At the linear response in PBEsol level, intermetallic LiRu$_2$Rh$_2$ (R$\bar{3}$m) shows an EPC constant λ of 0.29.

At the linear response in PBEsol level, the lithium zirconium phosphide Li$_2$Zr$_2$P$_3$ (R$\bar{3}$m) shows an EPC constant λ of 0.38.

According to linear response in PBEsol, intermetallic LiCu$_2$Al (Fm$\bar{3}$m) has an EPC constant λ of 0.28.

According to linear response in PBEsol, TiMoB (Cmcm) has an EPC constant λ of 0.29.

At the linear response in PBEsol level, LaOs (P63/mmc) shows an EPC constant λ of 0.41.

According to linear response in r2SCAN, NaCl-type TbS has an EPC constant λ of 0.70.

According to linear response in PBEsol, Nb$_2$CN (P6$_3$/mmc) has an EPC constant λ of 0.64.

According to linear response in PBEsol, SrAcTl2 (Fm-3m) has an EPC constant λ of 0.78.

At the linear response in PBEsol level, the strontium aluminum hydride SrAl$_2$H$_2$ (P$\bar{3}$m1) shows an EPC constant λ of 0.08.

According to linear response in PBEsol, the titanium palladium zinc hydride TiPd$_3$Zn$_2$H (P4/mmm) has an EPC constant λ of 0.35.

At the linear response in PBEsol level, the sodium yttrium platinum arsenide NaYPt$_2$As$_2$ (P6$_3$/mmc) shows an EPC constant λ of 1.05.

At the linear response in PBEsol level, the magnesium palladium hydride MgPd$_3$H (Pm$\bar{3}$m) shows an EPC constant λ of 0.58.

According to linear response in PBEsol, intermetallic Sc$_2$Mg$_3$Ru (P4/mmm) has an EPC constant λ of 0.22.

According to linear response in PBEsol, AuCdPb (F-43m) has an EPC constant λ of 0.42.

According to linear response in r2SCAN, D019 Ti$_3$Al has an EPC constant λ of 0.22.

At the linear response in PBEsol level, intermetallic CaYSn$_6$ (Fm$\bar{3}$m) shows an EPC constant λ of 0.73.

According to linear response in PBEsol, the sodium calcium palladium hydride NaCaPdH$_6$ (F$\bar{4}$3m) has an EPC constant λ of 0.49.

At the linear response in PBEsol level, Zr6ReTe2 (P-62m) shows an EPC constant λ of 0.86.

According to linear response in PBEsol, the titanium molybdenum aluminum carbide TiMo$_2$AlC$_2$ (P6$_3$/mmc) has an EPC constant λ of 0.47.

At the linear response in PBEsol level, the scandium rhodium carbide Sc$_2$Rh$_6$C (Fm$\bar{3}$m) shows an EPC constant λ of 0.24.